| Formula | Symmetry | Method | Result | experiment |
|---|---|---|---|---|
| V2Pd5Au5 | No. 2 | r2SCAN meta-GGA | E_above_hull 24 meV atom⁻¹; atomization energy per atom 4.08 eV atom⁻¹; total DOS at the Fermi energy 0.56 per eV per atom; bare linear specific-heat coefficient γb 15.7 mJ/(mol K²); mass per unit volume 14.07 g cm⁻³; SOC-corrected formation energy -0.183 eV atom⁻¹ | - |
| ScPtGaSi | No. 36 | r2SCAN meta-GGA | E_above_hull 56 meV atom⁻¹; atomization energy per atom 5.22 eV atom⁻¹; total DOS at the Fermi energy 0.26 per eV per atom; bare linear specific-heat coefficient γb 2.48 mJ/(mol K²); mass per unit volume 8.68 g cm⁻³; SOC-corrected formation energy -0.910 eV atom⁻¹ | - |
| IrPt3 | No. 129 | r2SCAN meta-GGA | E_above_hull 10 meV atom⁻¹; atomization energy per atom 6.03 eV atom⁻¹; total DOS at the Fermi energy 1.44 per eV per atom; bare linear specific-heat coefficient γb 13.60 mJ/(mol K²); mass per unit volume 21.49 g cm⁻³; SOC-corrected formation energy 0.016 eV atom⁻¹ | - |
| EuCuBi | No. 194 | r²SCAN+rVV10 | E_above_hull 53 meV atom⁻¹; atomization energy per atom 3.66 eV atom⁻¹; total DOS at the Fermi energy 0.17 per eV per atom; bare linear specific-heat coefficient γb 1.17 mJ/(mol K²); mass per unit volume 9.19 g cm⁻³; SOC-corrected formation energy -0.607 eV atom⁻¹ | - |
| La3IrTe2 | No. 70 | r²SCAN+rVV10 | E_above_hull 2 meV atom⁻¹; atomization energy per atom 5.71 eV atom⁻¹; total DOS at the Fermi energy 0.59 per eV per atom; bare linear specific-heat coefficient γb 8.40 mJ/(mol K²); mass per unit volume 7.55 g cm⁻³; SOC-corrected formation energy -1.486 eV atom⁻¹ | - |
| Sr2RuN3 | C2/c | r2SCAN meta-GGA | E_above_hull 56 meV atom⁻¹; atomization energy per atom 4.59 eV atom⁻¹; total DOS at the Fermi energy 0.50 per eV per atom; bare linear specific-heat coefficient γb 7.02 mJ/(mol K²); mass per unit volume 5.52 g cm⁻³ | - |
| CaCu4P3 | No. 123 | r2SCAN meta-GGA | E_above_hull 0.0 meV atom⁻¹; atomization energy per atom 3.95 eV atom⁻¹; total DOS at the Fermi energy 0.27 per eV per atom; bare linear specific-heat coefficient γb 5.12 mJ/(mol K²); mass per unit volume 5.48 g cm⁻³ | - |
| UFe4Al8 | No. 139 | r2SCAN meta-GGA | E_above_hull 0.0 meV atom⁻¹; atomization energy per atom 4.38 eV atom⁻¹; total DOS at the Fermi energy 0.53 per eV per atom; bare linear specific-heat coefficient γb 16.2 mJ/(mol K²); mass per unit volume 5.88 g cm⁻³; SOC-corrected formation energy -0.313 eV atom⁻¹ | density = 5.85 g/cm³ (ThMn12 type) |
| SrScAg2 | No. 123 | r2SCAN meta-GGA | E_above_hull 70 meV atom⁻¹; atomization energy per atom 3.10 eV atom⁻¹; total DOS at the Fermi energy 0.90 per eV per atom; bare linear specific-heat coefficient γb 8.48 mJ/(mol K²); mass per unit volume 5.97 g cm⁻³ | - |
| Ru2FeAl | P4/mmm | r2SCAN meta-GGA | E_above_hull 8 meV atom⁻¹; atomization energy per atom 5.59 eV atom⁻¹; total DOS at the Fermi energy 0.66 per eV per atom; bare linear specific-heat coefficient γb 6.16 mJ/(mol K²); mass per unit volume 9.08 g cm⁻³ | - |
| LaZnIn3 | I4mm | r2SCAN meta-GGA | E_above_hull 30 meV atom⁻¹; atomization energy per atom 2.99 eV atom⁻¹; total DOS at the Fermi energy 0.20 per eV per atom; bare linear specific-heat coefficient γb 2.40 mJ/(mol K²); mass per unit volume 7.31 g cm⁻³ | - |
| TiPt4Zn3 | No. 51 | r2SCAN meta-GGA | E_above_hull 12 meV atom⁻¹; atomization energy per atom 4.74 eV atom⁻¹; total DOS at the Fermi energy 0.28 per eV per atom; bare linear specific-heat coefficient γb 5.28 mJ/(mol K²); mass per unit volume 14.66 g cm⁻³; SOC-corrected formation energy -0.730 eV atom⁻¹ | - |
| Sc5MgAl6 | No. 71 | r2SCAN meta-GGA | E_above_hull 53 meV atom⁻¹; atomization energy per atom 4.02 eV atom⁻¹; total DOS at the Fermi energy 0.41 per eV per atom; bare linear specific-heat coefficient γb 11.5 mJ/(mol K²); mass per unit volume 2.99 g cm⁻³ | - |
| ScZr2Rh3 | P4/mmm | r2SCAN meta-GGA | E_above_hull 50 meV atom⁻¹; atomization energy per atom 6.18 eV atom⁻¹; total DOS at the Fermi energy 0.81 per eV per atom; bare linear specific-heat coefficient γb 11.46 mJ/(mol K²); mass per unit volume 8.56 g cm⁻³ | - |
| Y3Mg | No. 71 | r2SCAN meta-GGA | E_above_hull 34 meV atom⁻¹; atomization energy per atom 3.54 eV atom⁻¹; total DOS at the Fermi energy 1.01 per eV per atom; bare linear specific-heat coefficient γb 9.52 mJ/(mol K²); mass per unit volume 3.96 g cm⁻³ | - |
| Sr2Au4ZnSn3 | No. 115 | r2SCAN meta-GGA | E_above_hull 7 meV atom⁻¹; atomization energy per atom 3.43 eV atom⁻¹; total DOS at the Fermi energy 0.40 per eV per atom; bare linear specific-heat coefficient γb 9.5 mJ/(mol K²); mass per unit volume 9.54 g cm⁻³; SOC-corrected formation energy -0.592 eV atom⁻¹ | - |
| UAu2Al | No. 62 | r2SCAN meta-GGA | E_above_hull 44 meV atom⁻¹; atomization energy per atom 4.45 eV atom⁻¹; total DOS at the Fermi energy 0.66 per eV per atom; bare linear specific-heat coefficient γb 6.24 mJ/(mol K²); mass per unit volume 13.24 g cm⁻³; SOC-corrected formation energy -0.491 eV atom⁻¹ | Sommerfeld coefficient = 102 mJ/(mol K²) (YPd2Si type, low-temperature C/T, lowest T or extrapolated to 0 K) |
| Ni2CuIn | Pmmn | r2SCAN meta-GGA | E_above_hull 52 meV atom⁻¹; atomization energy per atom 3.96 eV atom⁻¹; total DOS at the Fermi energy 0.44 per eV per atom; bare linear specific-heat coefficient γb 4.16 mJ/(mol K²); mass per unit volume 9.51 g cm⁻³ | - |
| YFeC | Imma | r2SCAN meta-GGA | E_above_hull 124 meV atom⁻¹; atomization energy per atom 5.65 eV atom⁻¹; total DOS at the Fermi energy 0.19 per eV per atom; bare linear specific-heat coefficient γb 1.35 mJ/(mol K²); mass per unit volume 5.47 g cm⁻³ | - |
| PdAg6Au | No. 187 | r2SCAN meta-GGA | E_above_hull 14 meV atom⁻¹; atomization energy per atom 3.15 eV atom⁻¹; total DOS at the Fermi energy 0.24 per eV per atom; bare linear specific-heat coefficient γb 4.40 mJ/(mol K²); mass per unit volume 11.62 g cm⁻³; SOC-corrected formation energy -0.056 eV atom⁻¹ | - |
| Y3Sc4S8 | C2/m | r2SCAN meta-GGA | E_above_hull 25 meV atom⁻¹; atomization energy per atom 5.71 eV atom⁻¹; total DOS at the Fermi energy 0.39 per eV per atom; bare linear specific-heat coefficient γb 13.8 mJ/(mol K²); mass per unit volume 3.80 g cm⁻³ | - |
| ScMnGe | No. 189 | r2SCAN meta-GGA | E_above_hull 0.0 meV atom⁻¹; atomization energy per atom 4.39 eV atom⁻¹; total DOS at the Fermi energy 0.61 per eV per atom; bare linear specific-heat coefficient γb 4.35 mJ/(mol K²); mass per unit volume 5.53 g cm⁻³ | - |
| Nb2Co3Ni3 | Pmmm | r2SCAN meta-GGA | E_above_hull 52 meV atom⁻¹; atomization energy per atom 5.25 eV atom⁻¹; total DOS at the Fermi energy 0.55 per eV per atom; bare linear specific-heat coefficient γb 10.32 mJ/(mol K²); mass per unit volume 9.41 g cm⁻³ | - |
| ZnPtRh2O6 | No. 65 | r2SCAN meta-GGA | E_above_hull 47 meV atom⁻¹; atomization energy per atom 4.47 eV atom⁻¹; total DOS at the Fermi energy 0.48 per eV per atom; bare linear specific-heat coefficient γb 11.3 mJ/(mol K²); mass per unit volume 8.46 g cm⁻³; SOC-corrected formation energy -0.968 eV atom⁻¹ | - |